First-principles data

crystal	space group	method	remark	result
trigonal CoSb2O6	P-31m	PBEsol	not the ground state	unit cell volume 103.1 Å³; number of atoms in the cell 9
cubic CaMg3F8	Pm-3m	LDA	-	unit cell volume (Z = 1) 125.5 Å³; volume per atom 10.46 Å³
α-Ga2O3	R-3c	r2SCAN	-	unit cell volume (hexagonal axes, Z = 6) 291.5 Å³; volume per atom 9.716 Å³
Nb2VSe4	C2/m	r2SCAN	not the ground state	unit cell volume 278.8 Å³; number of atoms in the cell 14; volume per atom 19.91 Å³
monoclinic Ca3Ce2PaN6	C2/m	r2SCAN	-	unit cell volume 379.7 Å³; number of atoms in the cell 24
CO2	Pnma	rev-vdW-DF2	-	unit cell volume (12 atoms) 187.2 Å³; volume per atom 15.60 Å³
rhombohedral NaYbS2	R-3m	B3LYP	-	unit cell volume (hexagonal axes) 273.7 Å³; number of atoms in the cell 12
rhombohedral SnS	R3m	rev-vdW-DF2	-	unit cell volume (hexagonal axes) 147.5 Å³; number of atoms in the cell 6; volume per atom 24.58 Å³
tetragonal BaRh2Bi2	I4/mmm	r²SCAN+rVV10	-	unit cell volume (10 atoms) 261.0 Å³
orthorhombic Sn4OF6	P2_12_12_1	PBEsol	-	unit cell volume 853.6 Å³; number of formula units Z 4
Hf5ZrN8	I-4	PBEsol	-	unit cell volume 427.0 Å³; number of formula units Z 2; volume per atom 15.25 Å³
orthorhombic Ba2HfTiRh2Sb4	C222	PBEsol	-	unit cell volume 512.1 Å³; number of formula units Z 2
orthorhombic Co2HfGe	Cmcm	r2SCAN	-	unit cell volume 226.4 Å³; number of formula units Z 4; volume per atom 14.15 Å³
tetragonal Mg30NiNbO32	P4/mmm	r²SCAN+U	-	unit cell volume 602.2 Å³; number of formula units Z 1; volume per atom 9.410 Å³
B2 TmCd	-	r2SCAN	-	unit cell volume (2 atoms) 49.34 Å³; volume per atom 24.67 Å³
PbTa2O6	C2/m	MACE-MPA-0 (machine-learned potential)	-	unit cell volume (18 atoms) 276.8 Å³